When Y3As2Te (space group P-3m1) is calculated with r2SCAN, the minimum over directions of the r2SCAN phonon-limited resistivity ρ at 300 K is 15.61 μΩ cm, the resistivity anisotropy ρ_max/ρ_min (r2SCAN) is 2.94, the electrical resistivity due to phonon scattering at 77 K, calculated with Ziman's formula and the r2SCAN functional is 2.98 μΩ cm, the temperature coefficient of resistivity (TCR) due to electron-phonon scattering at 300 K, calculated with r2SCAN is 0.363 % per K, the r2SCAN Drude scattering time τ at 300 K is 21.0 fs and the r2SCAN plasma frequency is 3.42 eV.
We ran r2SCAN on CaRh2Si2 (space group I4/mmm) and found that its minimum over directions of the r2SCAN phonon-limited resistivity ρ at 300 K is 8.04 μΩ cm, its resistivity anisotropy ρ_max/ρ_min (r2SCAN) is 1.63, its electrical resistivity due to phonon scattering at 77 K, calculated with Ziman's formula and the r2SCAN functional is 1.09 μΩ cm, its temperature coefficient of resistivity (TCR) due to electron-phonon scattering at 300 K, calculated with r2SCAN is 0.402 % per K, its r2SCAN Drude scattering time τ at 300 K is 21.4 fs and its r2SCAN plasma frequency is 4.59 eV.
When CaPtN (space group P42/mmc) is calculated with r2SCAN, the minimum over directions of the r2SCAN phonon-limited resistivity ρ at 300 K is 3.27 μΩ cm, the resistivity anisotropy ρ_max/ρ_min (r2SCAN) is 40.08, the electrical resistivity due to phonon scattering at 77 K, calculated with Ziman's formula and the r2SCAN functional is 0.63 μΩ cm, the temperature coefficient of resistivity (TCR) due to electron-phonon scattering at 300 K, calculated with r2SCAN is 0.42 % per K, the Drude relaxation time at 300 K is 41.1 fs and the r2SCAN plasma frequency is 4.95 eV.
We ran r2SCAN on perovskite Sc3AlN and found that its minimum over directions of the r2SCAN phonon-limited resistivity ρ at 300 K is 22.66 μΩ cm, its resistivity anisotropy ρ_max/ρ_min (r2SCAN) is 1, its electrical resistivity due to phonon scattering at 77 K, calculated with Ziman's formula and the r2SCAN functional is 1.74 μΩ cm, its temperature coefficient of resistivity (TCR) due to electron-phonon scattering at 300 K, calculated with r2SCAN is 0.418 % per K, its r2SCAN Drude scattering time τ at 300 K is 22.5 fs and its r2SCAN plasma frequency is 3.10 eV.
We ran r2SCAN on Ni3ZnInS2 (space group R-3m) and found that its minimum over directions of the r2SCAN phonon-limited resistivity ρ at 300 K is 14.48 μΩ cm, its resistivity anisotropy ρ_max/ρ_min (r2SCAN) is 2.03, its electrical resistivity due to phonon scattering at 77 K, calculated with Ziman's formula and the r2SCAN functional is 2.77 μΩ cm, its temperature coefficient of resistivity (TCR) due to electron-phonon scattering at 300 K, calculated with r2SCAN is 0.372 % per K, its Drude relaxation time at 300 K is 19.6 fs and its r2SCAN plasma frequency is 3.79 eV.
We ran r2SCAN on BaRu2P2 (space group I4/mmm) and found that its minimum over directions of the r2SCAN phonon-limited resistivity ρ at 300 K is 18.32 μΩ cm, its resistivity anisotropy ρ_max/ρ_min (r2SCAN) is 1.65, its electrical resistivity due to phonon scattering at 77 K, calculated with Ziman's formula and the r2SCAN functional is 2.85 μΩ cm, its temperature coefficient of resistivity (TCR) due to electron-phonon scattering at 300 K, calculated with r2SCAN is 0.39 % per K, its r2SCAN Drude scattering time τ at 300 K is 20.7 fs and its r2SCAN plasma frequency is 3.35 eV.
We ran r2SCAN on antiperovskite Ca3TlN and found that its minimum over directions of the r2SCAN phonon-limited resistivity ρ at 300 K is 33.14 μΩ cm, its resistivity anisotropy ρ_max/ρ_min (r2SCAN) is 1, its Ziman resistivity ρ_e-ph at T = 77 K is 6.55 μΩ cm, its temperature coefficient of resistivity (TCR) due to electron-phonon scattering at 300 K, calculated with r2SCAN is 0.35 % per K, its r2SCAN Drude scattering time τ at 300 K is 10.3 fs and its r2SCAN plasma frequency is 3.78 eV.
We ran r2SCAN on Ni3BeH (space group P4/mmm) and found that its minimum over directions of the r2SCAN phonon-limited resistivity ρ at 300 K is 4.84 μΩ cm, its resistivity anisotropy ρ_max/ρ_min (r2SCAN) is 2.33, its Ziman resistivity ρ_e-ph at T = 77 K is 0.59 μΩ cm, its temperature coefficient of resistivity (TCR) due to electron-phonon scattering at 300 K, calculated with r2SCAN is 0.452 % per K, its r2SCAN Drude scattering time τ at 300 K is 28.9 fs and its r2SCAN plasma frequency is 5.32 eV.